| Crystal | Symmetry | System | Method | Remark | Result |
|---|---|---|---|---|---|
| Ca2Sb | I4/mmm | electrons | r²SCAN + SOC | The undoped crystal's own electrons and holes change the coefficient by 10 μV/K or more up to 10¹⁹ per cm³ at 300 K, up to 10²⁰ at 600 K and up to 10²⁰ at 900 K, and the second set's often at heavier doping and lower temperature too. Those values hang on the gap, and on giving electrons and holes the same relaxation time. r2SCAN usually makes a gap too narrow. HSE06 gives these bands a gap of 0.43 eV | Seebeck coefficient (1e+18 cm⁻³ doping, 600 K) -74 uV/K; Seebeck coefficient (1e+19 cm⁻³ doping, 600 K) -79 uV/K; Seebeck coefficient (1e+20 cm⁻³ doping, 600 K) -114 uV/K; Seebeck coefficient (1e+21 cm⁻³ doping, 600 K) -55 uV/K |
| C28H20Cl6N4 | P-1 | - | r²SCAN+rVV10 shifted to the HSE06 gap | - | n at 589 nm along the indicatrix axis 42° from the crystallographic c axis 1.68; refractive index n at 36° from [010] (λ = 589 nm) 1.93; 589 nm refractive index along an indicatrix axis inclined at 26° to a 3.43 |
| Li2Rb2Se4U | C2/m | - | r²SCAN+rVV10 | - | largest spin magnetic moment in an atom-centered sphere 1.98 Bohr magnetons |
| AlN2Ti | P4/mmm | - | r²SCAN | - | ħω_max 87 meV |
| CoLa3O6 | Cmc2_1 | - | HSE06 | - | computed min. direct gap 3.32 eV |
| LiO8Ta3 | C2/c | Mg-for-Li substitution (Mg_Li), in the growth limit that most favours this defect | r²SCAN with HSE06 band edges | further charges may be stable | defect formation energy ΔHD,q (q = +1, EF = EV) -4.31 eV |
| CaCu2O6Sr3 | Cm | - | r²SCAN and HSE06 | - | ε_inf 4.19; ionic contribution to the dielectric constant 8.10; RI 2.05; linear birefringence 0.327; normal-incidence reflectivity from ε∞ 0.118; electronic polarizability volume 20.6 Å³ per formula unit |
| RbTlFe2I8 | C2/m | - | HSE06 | - | maximum absolute local magnetic moment on Fe (atomic-sphere integration) 3.88 Bohr magnetons; maximum absolute local magnetic moment on I (atomic-sphere integration) 0.13 Bohr magnetons |
| MgNiRh2B | P4/mmm | - | r²SCAN | - | mean Bader basin volume V_Bader of Mg 5.5 Å3; mean Bader basin volume V_Bader of Ni 13.2 Å3; mean Bader basin volume V_Bader of Rh 19.2 Å3; mean Bader basin volume V_Bader of B 6.5 Å3 |
| AlInS4Zn | I-4 | (100) biaxial strain, ε = -1.5% | r²SCAN | - | strain energy per atom 2.169 meV per atom; ⟨σ∥⟩ (tension positive) -1.045 GPa |
| Ti3ZnN | P63/mmc | (10-10) surface, 14.7 Å film | r²SCAN | - | workfunction 4.36 eV |
| Mo2O8SmTl | P4/nnc | - | r²SCAN | - | EFG tensor eigenvalue Vzz for O -2.43 ×10²¹ V/m²; O quadrupolar asymmetry parameter ηQ 0.96; modulus of the oxygen nuclear quadrupole coupling e²Qq/h 1.51 MHz; position of the highest-frequency peak in the oxygen NQR spectrum 0.401 MHz |